DFT results

r2SCAN meta-GGA run on BeAs2 in P21/c finished: rms displacement along one axis at 0 K (Be) = 0.066 Å, rms displacement along one axis at 0 K (As) = 0.039 Å
r2SCAN meta-GGA run on Ca₁₄MgAl intermetallic in Amm2 finished: quadrupole coupling size (Al) = 4.47 MHz, highest NQR line (Al) = 1.33 MHz